- PtAsTe₄ (C2/m, #12): r²SCAN+rVV10 plasma frequency 5.75 eV, rms Fermi velocity 9.18 ×10⁵ m/s, resistivity times mean free path 14.5 ×10⁻¹⁶ Ω m², lowest plasma frequency 4.68 eV, highest plasma frequency 6.61 eV, resistivity times mean free path along best axis 11.6 ×10⁻¹⁶ Ω m²
- CsLaFe₁₂O₂₀ (F23, #196): r²SCAN+U magnetisation with spins free to turn 0.00 T, net moment per magnetic atom with spins free to turn 0.00 μB
- chalcopyrite CaGeN₂: DFT (r2SCAN) electron mass (in the ab plane) 0.35 m_e, electron mass (along c) 0.29 m_e
- LiHoW₂O₈ (P2/c, #13): hybrid DFT (HSE06) (remark: 4f levels left out) theoretical least direct gap 5.23 eV, theoretical band gap with spin-orbit coupling 5.06 eV, theoretical least direct gap with spin-orbit coupling 5.19 eV
- Ni5HfO4(BO3)2 (Pnma): r²SCAN+U Neel temperature 52 K, mean field temperature 140 K, Curie Weiss temperature -26 K, magnon bandwidth 44 meV, fastest magnon speed 3.9 km/s, slowest magnon speed 1.8 km/s
- H₂SiCO (Cmc2₁, #36): r²SCAN+rVV10 shear modulus 26 GPa, Young's modulus 59 GPa
- Ru4Pd5 (I4/mmm): DFT (PBEsol) formation energy 0.1 eV per atom
- Cu₂Au₆Zn (C2/m, #12): DFT (r2SCAN) interband ε2 (3 eV) 8.0, interband ε2 (5 eV) 4.9
- Ce₇Ni₃ (P6₃mc, #186): r²SCAN+D4 volume 24 Å³ per atom
- HfZrO₄ (Pc, #7), Sr_{Hf}-Sr_{Hf}, compositionally ordered alloy: hybrid DFT (HSE06) (remark: the host may rearrange around Sr_Hf–Sr_Hf(0)) binding energy (positive if they attract) (between neutral defects) 0.72 eV
- Hg₂GeS (R3m, #160): r²SCAN+rVV10 electron density of states mass 0.72 m_e, effective density of conduction states at 300 K 1.5e+19 per cm³, distance to the next conduction band 0.85 eV, hole mass 0.42 m_e, hole density of states mass 2.0 m_e, effective density of valence states at 300 K 7.2e+19 per cm³
- BaPtBi (P-6m2, #187): DFT (PBEsol) magnetic moment 0.0 μB per atom
- Ba₂Pd₅Si₄ (Fmmm, #69): DFT (r2SCAN) resistivity times mean free path along worst axis 20.3 ×10⁻¹⁶ Ω m²
- Sr2NiRhO6 (P21/c): r²SCAN+U Curie Weiss temperature 52 K
- Cs₄ZnSb₂ (R-3m, #166), in the Fr₄ZnSb₂ lattice: DFT (r2SCAN) lowest optical phonon at the zone centre (negative if imaginary) 20.50 cm⁻¹
- Pd₅Ag₂ (R-3m, #166): DFT (r2SCAN) plasma frequency 4.34 eV, rms Fermi velocity 3.46 ×10⁵ m/s, resistivity times mean free path 12.4 ×10⁻¹⁶ Ω m², lowest plasma frequency 4.02 eV, highest plasma frequency 4.91 eV, resistivity times mean free path along best axis 11.9 ×10⁻¹⁶ Ω m²